First-principles data

Formula  Space group  Method  Unit-cell volume (hexagonal axes, 24 atoms) [Å³]
TiVRu4Ge2  R-3m, no. 166  DFT-r2SCAN  326.2